r²SCAN+U gives CrPbLiCl$_6$ (P-31c) a net moment of 0.00 μB/formula unit. PBE+U predicts that Ta$_2$V$_2$Mn$_2$O$_9$ (P-3c1) has a net moment per formula unit of 0.00 μB. HSE06+D3 gives AgRb$_2$PS$_4$ (P-1) a magnetic moment of 0.00 μB/formula unit. r²SCAN predicts that FeNb$_4$S$_8$ (F-43m) (remark: another spin order may be lower) has a magnetic moment per formula unit of 4.08 μB. GGA-PBE gives cerium fluorosulfide (P4/nmm) a magnetic moment of 0.00 μB per formula unit. GGA-PBE predicts that CsSbF6 (R3m) has a total magnetic moment per formula unit of 0.00 μB. r²SCAN gives BiPt$_2$Pd$_9$ (P4/mmm) a net moment of 2.44 μB/formula unit. r²SCAN gives MnNaN$_2$ (I-42d) a magnetic moment of 0.00 μB/formula unit. GGA-PBE gives Ca2CrNbO6 (P21/c) a total spin moment of 0.00 μB per formula unit. optB86b-vdW gives Zn$_5$Se$_4$S (R3m) a magnetic moment of 0.00 μB per formula unit. r²SCAN+U+rVV10 predicts that CsMgTiBr6 (C2) has a magnetic moment of 1.00 μB per formula unit. r²SCAN gives MoZnB (Cmcm) a total spin moment per formula unit of 0.00 μB. r²SCAN predicts that Rh$_2$Ni$_4$Ac$_3$B$_6$C$_3$ (I4/mmm) has a total spin moment of 0.00 μB/formula unit. r²SCAN predicts that IrCoMnV (Pmmm) has a net magnetic moment of 5.82 μB/formula unit. r²SCAN predicts that Bi$_2$Ir$_3$TiHf$_2$Sb (I-4m2) has a total magnetization of 0.00 μB per formula unit. r²SCAN+rVV10 gives C6H10CuN8O6 (P-1) a magnetic moment of 1.00 μB/formula unit. r²SCAN gives Co$_3$Mn (P4/mmm) a net magnetisation per formula unit of 8.84 μ_B. r²SCAN+U predicts that Ca2MnIrO6 (P21/c) has a total spin moment of 2.0 μB/formula unit. r²SCAN gives Zn$_2$Hg$_5$Mg (Amm2) a magnetic moment of 0.00 μB per formula unit. r²SCAN predicts that CoMn$_2$Cr (Fm-3m) has a total magnetization of 5.0 μB per formula unit. r²SCAN predicts that InFe$_6$Ge (P4/mmm) (remark: another spin order may be lower) has a total magnetization of 14.87 μB per formula unit. r²SCAN gives Pd$_2$Co$_6$B (P4/mmm) a magnetic moment of 11.49 μB per formula unit. r²SCAN predicts that RbCrI3 (P-1) has a net moment of 0.00 μB/formula unit. r²SCAN+rVV10 predicts that Nb2VSe2S4 (P3m1) has a total spin moment of 2.65 μB per formula unit. GGA-PBEsol gives L10 FeNi a net magnetic moment of 3.14 μB per formula unit. r²SCAN+U predicts that NiCuTl$_2$Cl$_6$ (I4/m) has a magnetic moment of 0.00 μB/formula unit. GGA-PBE predicts that OsThSi (P4/nmm) has a magnetic moment of 0.00 μB per formula unit. TASK predicts that VSnNbS6 (R3) (remark: another spin order may be lower) has a total spin moment of 1.50 μB per formula unit. r²SCAN gives GaZnF$_5$ (C2/c) a total magnetic moment per formula unit of 0.00 μB. r²SCAN gives CsSmO₂ (P6₃/mmc) (remark: 4f moments left out) a net magnetisation per formula unit of 0.00 μ_B. vdW-DF3-opt2 gives Ta$_2$KTe$_4$ (C2/m) a net moment of 0.00 μB/formula unit. HSE gives TiMg$_2$SiO$_6$ (R-3) a total magnetic moment per formula unit of 0.00 μB.